With PBEsol with the coupling to phonons, we obtain for B4CN2 (Imma) a Sommerfeld coefficient γ of 1.57 mJ/(mol K²).